Q: What does DFT (r2SCAN) give for ZrOSe (space group P4/nmm)?
A: The conventional cell volume is 90.12 Å³, the number of atoms in the cell is 6 and the volume per atom is 15.02 Å³.

Task: estimate the r2SCANh result for the ruthenium tantalum oxide RuTaO4 (space group I4_1md).
Answer: cell volume (Z = 4) 268.3 Å³

Q: What does DFT (r2SCAN) give for Cd5ZnS4Se2 (space group Pmm2)?
A: The volume of the conventional unit cell is 305.7 Å³ and the number of formula units Z is 1.

Task: estimate the r2SCAN+rVV10 result for Janus SnSeS (space group P3m1).
Answer: volume of the unit cell (Z = 1) 74.01 Å³

Q: What does HISS give for antifluorite Mg2Si?
A: The unit-cell volume is 253.7 Å³ and the number of formula units Z is 4.

Q: What does vdW-DF-C09 give for the potassium tantalum oxide KTaO3 (space group R3m)?
A: The unit cell volume (hexagonal axes) is 190.5 Å³ and the number of atoms in the cell is 15.

Q: What does DFT (r2SCAN) give for the zinc molybdenum nitride ZnMoN2 (space group P6_3/mmc)?
A: The unit cell volume is 79.12 Å³ and the number of formula units Z is 2.

Task: estimate the GFN1-xTB (tight binding) result for Ag.
Answer: unit cell volume (4 atoms) 75.70 Å³

Q: What does DFT (r2SCAN) give for Ti6Nb5Pt (space group Immm)?
A: The unit-cell volume (24 atoms) is 406.3 Å³.

Task: estimate the PET-OMat-S (machine-learned potential) result for AuAgSn4 (space group R-3m).
Answer: unit cell volume (hexagonal axes, Z = 3) 469.5 Å³ and volume per atom 26.09 Å³

Task: estimate the DFT (r2SCAN) result for GeSiO4 (space group C2221).
Answer: volume of the unit cell 344.0 Å³ and number of atoms in the cell 24

Task: estimate the PET-OMAD-S (machine-learned potential) result for the indium silver telluride In5AgTe3 (space group P-62m).
Answer: unit cell volume 243.3 Å³ and number of atoms in the cell 9

Task: estimate the MS0 result for intermetallic ZrWTi2 (space group Fm-3m).
Answer: conventional cell volume 279.2 Å³, number of formula units Z 4 and volume per atom 17.45 Å³

Task: estimate the PBE+D3(BJ) result for the hafnium platinum sulfide HfPtS4 (space group P2/m).
Answer: unit cell volume 118.5 Å³, number of atoms in the cell 6 and volume per atom 19.74 Å³

Q: What does r2SCAN+rVV10 give for the cesium potassium sodium iodide CsK2Na3I6 (space group C2/m)?
A: The volume of the unit cell (24 atoms) is 953.3 Å³ and the volume per atom is 39.72 Å³.

Q: What does DFT (PBE) give for HfPbCSn (space group P3m1)?
A: The unit cell volume (8 atoms) is 178.3 Å³ and the volume per atom is 22.28 Å³.

Q: What does DFT (r2SCAN) give for Hg4Mg3Se2Te5 (space group R3m)?
A: The conventional cell volume (hexagonal axes, 42 atoms) is 1377 Å³ and the volume per atom is 32.79 Å³.

Task: estimate the DFT (PBE) result for PbSnSTe (space group P4/mmm).
Answer: conventional cell volume (4 atoms) 122.7 Å³ and volume per atom 30.67 Å³

Task: estimate the DFT (r2SCAN) result for the lithium calcium antimonide LiCaSb (space group F-43m).
Answer: volume of the conventional unit cell 358.7 Å³ and number of formula units Z 4

Task: estimate the rigid-ion Morse (force field) result for the strontium barium oxide Sr4BaO5 (space group I4/m).
Answer: volume of the unit cell 355.5 Å³ and number of formula units Z 2

Task: estimate the DFT (PBEsol) result for BaAg2O2 (space group I41/amd).
Answer: unit cell volume 360.1 Å³ and number of formula units Z 4

Task: estimate the SevenNet-0+D3(BJ) (machine-learned potential) result for the lutetium yttrium nitride LuY2N3 (space group Imm2).
Answer: conventional cell volume (Z = 2) 213.0 Å³ and volume per atom 17.75 Å³

Task: estimate the PET-OMat-S (machine-learned potential) result for the rhodium cobalt nitride RhCo3N (space group Pm-3m).
Answer: unit cell volume 53.92 Å³, number of formula units Z 1 and volume per atom 10.78 Å³

Task: estimate the hybrid DFT (HSE06) result for Ba2AgLiTe2F2 (space group P-4m2).
Answer: conventional cell volume (8 atoms) 199.7 Å³

Task: estimate the DFT (r2SCAN) result for NbTiMo (space group I4mm).
Answer: unit cell volume (Z = 2) 100.3 Å³ and volume per atom 16.71 Å³

Q: What does r2SCAN+rVV10 give for In6Al6SbAs11 (space group P1)?
A: The cell volume (Z = 2) is 1233 Å³.

Q: What does DFT (r2SCAN) give for Sc3NiAu2 (space group P4/mmm)?
A: The unit cell volume (6 atoms) is 108.8 Å³.

Q: What does hybrid DFT (HSE06) give for Tl2PbI2Cl2 (space group Cm)?
A: The volume of the unit cell is 589.8 Å³ and the number of atoms in the cell is 14.

Task: estimate the r2SCAN+rVV10 result for Bi2SCl (space group R-3m).
Answer: unit cell volume (hexagonal axes) 732.2 Å³, number of formula units Z 6 and volume per atom 30.51 Å³

Task: estimate the DFT (r2SCAN) result for intermetallic ScAg6Zn5 (space group Cmmm).
Answer: volume of the conventional unit cell (Z = 2) 388.8 Å³

Q: What does DFT (r2SCAN) give for intermetallic Ta4V4Pd (space group Cm)?
A: The unit cell volume is 280.3 Å³ and the number of formula units Z is 2.

Task: estimate the BLYP result for the copper aluminum selenide Cu2AlSe2 (space group I4/mmm).
Answer: cell volume V 221.1 Å³, number of atoms in the cell 10 and volume per atom 22.11 Å³